{"formula": "cubic SrVO3", "xc": "r²SCAN+U, with independent particles", "Im(ñ) of the film at 193 nm": 0.80, "film n at 193 nm": 1.77}
{"formula": "ScVO2(SeO3)2", "sg": "No. 14", "xc": "r²SCAN", "elastic stiffness C44 [GPa]": 26.0, "elastic stiffness C55 [GPa]": 33.3, "elastic stiffness C66 [GPa]": 38.7, "elastic stiffness C15 [GPa]": 7.6, "elastic stiffness C25 [GPa]": -6.4, "elastic stiffness C35 [GPa]": -3.9}